brannerite-type MgV2O6, interstitial O by r2SCAN with HSE06 band edges -> 0–0 transition energy for hole capture starting from charge state -2 2.45 eV, reorganization energy for hole capture by the q = -2 defect 1.07 eV, mean phonon energy Eph for capture of a hole by the -2 charge state 43 meV, lower limit of the Huang-Rhys parameter for hole capture at q = -2 25.1, classical hole capture barrier (q = -2) 0.44 eV, emission peak energy for radiative hole capture in charge state -2 1.38 eV
hexagonal TbAuGe (P6_3mc), (10-10) face, terminated by a half layer of Tb over AuGe by r2SCAN -> work function φ 2.4 eV